crystal & space group & functional & result \\
\hline
LiMnIO$_{6}$ & P312 & r2SCAN & unit-cell volume (Z = 1) 100.2 Å³ \\
NbZn2 & P6/mmm & AM05+SOC & conventional cell volume 44.87 Å³; number of atoms in the cell 3 \\
NaAg3HfS4 & Ima2 & r2SCAN & conventional cell volume (36 atoms) 875.1 Å³ \\
alpha-lithium oxide & - & HSE06 & conventional cell volume (12 atoms) 95.40 Å³ \\
RbInSe & P21/m & Hartree-Fock & unit cell volume (Z = 2) 220.6 Å³ \\
NiGa$_{2}$Se$_{4}$ & P-42m & WC & volume of the conventional unit cell 157.5 Å³; number of formula units Z 1 \\
B1 calcium polonide & - & LDA & unit-cell volume 259.7 Å³; number of formula units Z 4 \\
Hf$_{2}$Zr$_{2}$Al$_{3}$ & P6/mmm & MACE-MPA-0 (machine-learned potential) & unit cell volume 135.9 Å³; number of formula units Z 1 \\
GaAlAs2 & P4/mmm & PET-OMat-S (machine-learned potential) & cell volume V 76.36 Å³; number of formula units Z 1; volume per atom 19.09 Å³ \\
FePt$_{12}$O$_{16}$ & Fm-3 & r2SCAN+U & unit cell volume 1433 Å³; number of formula units Z 4 \\
AlB2-type lutetium diboride & P6/mmm & PBEsol & unit-cell volume 32.58 Å³; number of formula units Z 1 \\
SrCoO$_{6}$I & P312 & r2SCAN+rVV10 & unit cell volume (9 atoms) 117.3 Å³ \\
In$_{2}$(CN$_{2}$)$_{3}$ & C2/m & r2SCAN+rVV10 & unit cell volume 303.2 Å³; number of atoms in the cell 22 \\
HfPtSi & F-43m & r2SCAN & conventional cell volume 223.8 Å³; number of formula units Z 4 \\
CaAg$_{2}$GeF$_{8}$ & Cmmm & HSE06 & conventional cell volume (24 atoms) 391.6 Å³ \\
AuSi$_{2}$ & Pbca & PBEsol & volume of the conventional unit cell 411.0 Å³; number of atoms in the cell 24 \\
Co$_{4}$Pd$_{3}$ & I4/mmm & r2SCAN & unit cell volume (14 atoms) 177.7 Å³ \\
IrCo3 & Pm-3m & PBE & unit-cell volume (4 atoms) 47.65 Å³ \\
bismuth antimonate (BiSbO$_{4}$) & I4$_{1}$/a & r2SCAN & unit cell volume 326.9 Å³; number of formula units Z 4 \\
BaSrTe$_{2}$ & R3m & r2SCAN & unit cell volume (hexagonal axes) 490.4 Å³; number of formula units Z 3 \\
Rb$_{2}$Sn$_{3}$O$_{7}$ & Pnma & r2SCAN+rVV10 & volume of the unit cell 700.8 Å³; number of formula units Z 4 \\
Ga$_{6}$P$_{3}$As$_{2}$Sb & Cm & GFN1-xTB (tight binding) & volume of the conventional unit cell (Z = 2) 574.0 Å³ \\
Rb$_{2}$AgVSe$_{4}$ & Fddd & r2SCAN+rVV10 & unit cell volume 1928 Å³; number of formula units Z 8 \\
Ag$_{3}$La$_{2}$GaO$_{6}$ & C2/m & SevenNet-0 (machine-learned potential) & volume of the unit cell (24 atoms) 411.5 Å³ \\
B2 HfNi & - & r2SCAN & unit cell volume (2 atoms) 31.58 Å³ \\
YIrB$_{4}$ & Pbam & r2SCAN & volume of the unit cell 246.0 Å³; number of atoms in the cell 24 \\
Al$_{2}$Ga$_{2}$N$_{2}$AsSb & Pmm2 & HISS & unit cell volume 144.9 Å³; number of atoms in the cell 8; volume per atom 18.11 Å³ \\
YFe6Ga6 & Immm & LDA & unit cell volume (Z = 2) 340.0 Å³ \\
SrCa$_{2}$Bi$_{2}$ & P-3m1 & r2SCANh & conventional cell volume (Z = 1) 190.8 Å³; volume per atom 38.16 Å³ \\
Sr$_{2}$SO & P4/mmm & PET-MAD-S 1.6 (machine-learned potential) & conventional cell volume 92.56 Å³; number of formula units Z 1 \\
Cs$_{2}$RbBiF$_{6}$ & Fm-3m & BLYP & unit-cell volume 983.3 Å³; number of formula units Z 4 \\
NbReS2Se2 & P-6m2 & PBE+D3(BJ) & volume of the conventional unit cell 114.9 Å³; number of formula units Z 1; volume per atom 19.15 Å³ \\